First-principles data

r²SCAN+rVV10 run on C3H12NNaO8P2 [P-1] finished: bulk over shear modulus = 2.25, longitudinal sound speed = 5.18 km/s, transverse sound speed = 2.73 km/s, mean sound speed = 3.06 km/s, Debye temperature = 441 K, minimum lattice thermal conductivity = 1.4 W/(m K)
r2SCAN meta-GGA run on V4FePt5 [P4/mmm] (remark: metallic, and in good metals electrons carry most of the heat) finished: bulk over shear modulus = 1.82, longitudinal sound speed = 5.46 km/s, transverse sound speed = 3.07 km/s, mean sound speed = 3.42 km/s, Debye temperature = 423 K, minimum lattice thermal conductivity = 1.1 W/(m K)
r2SCAN meta-GGA run on CaAuGa2Al [Imm2] (remark: metallic, and in good metals electrons carry most of the heat) finished: bulk over shear modulus = 2.07, longitudinal sound speed = 4.35 km/s, transverse sound speed = 2.36 km/s, mean sound speed = 2.63 km/s, Debye temperature = 290 K, minimum lattice thermal conductivity = 0.69 W/(m K)
r2SCAN meta-GGA run on NaSbP2S6 [P21] finished: bulk over shear modulus = 1.70, longitudinal sound speed = 3.25 km/s, transverse sound speed = 1.87 km/s, mean sound speed = 2.07 km/s, Debye temperature = 215 K, minimum lattice thermal conductivity = 0.47 W/(m K)
r²SCAN+rVV10 run on MgSeO3·6H2O [R3] finished: bulk over shear modulus = 2.75, longitudinal sound speed = 4.86 km/s, transverse sound speed = 2.41 km/s, mean sound speed = 2.70 km/s, Debye temperature = 393 K, minimum lattice thermal conductivity = 1.3 W/(m K)
r2SCAN meta-GGA run on Sr2RhTeO6 [C2/m] finished: bulk over shear modulus = 2.47, longitudinal sound speed = 5.61 km/s, transverse sound speed = 2.87 km/s, mean sound speed = 3.22 km/s, Debye temperature = 400 K, minimum lattice thermal conductivity = 1.1 W/(m K)
r2SCAN meta-GGA run on Bi3ScO6 [R-3] finished: bulk over shear modulus = 2.08, longitudinal sound speed = 3.91 km/s, transverse sound speed = 2.11 km/s, mean sound speed = 2.36 km/s, Debye temperature = 279 K, minimum lattice thermal conductivity = 0.71 W/(m K)
r2SCAN meta-GGA run on Cu2O3 [R-3c] finished: bulk over shear modulus = 2.22, longitudinal sound speed = 7.34 km/s, transverse sound speed = 3.89 km/s, mean sound speed = 4.35 km/s, Debye temperature = 614 K, minimum lattice thermal conductivity = 1.9 W/(m K)
r2SCAN meta-GGA run on Sc2MgMnC [P4/mmm] (remark: metallic, and in good metals electrons carry most of the heat) finished: bulk over shear modulus = 1.20, longitudinal sound speed = 7.35 km/s, transverse sound speed = 4.62 km/s, mean sound speed = 5.08 km/s, Debye temperature = 588 K, minimum lattice thermal conductivity = 1.4 W/(m K)
r2SCAN meta-GGA run on Ba5Al [P4/mmm] (remark: metallic, and in good metals electrons carry most of the heat) finished: bulk over shear modulus = 1.52, longitudinal sound speed = 2.45 km/s, transverse sound speed = 1.45 km/s, mean sound speed = 1.61 km/s, Debye temperature = 125 K, minimum lattice thermal conductivity = 0.20 W/(m K)
r2SCAN meta-GGA run on Sr2Rh3Cu [R-3m] (remark: metallic, and in good metals electrons carry most of the heat) finished: bulk over shear modulus = 2.55, longitudinal sound speed = 4.35 km/s, transverse sound speed = 2.21 km/s, mean sound speed = 2.47 km/s, Debye temperature = 277 K, minimum lattice thermal conductivity = 0.69 W/(m K)
r2SCAN meta-GGA run on Sr2AgZn4Si3 [P-4m2] (remark: metallic, and in good metals electrons carry most of the heat) finished: bulk over shear modulus = 1.81, longitudinal sound speed = 4.78 km/s, transverse sound speed = 2.70 km/s, mean sound speed = 3.00 km/s, Debye temperature = 333 K, minimum lattice thermal conductivity = 0.78 W/(m K)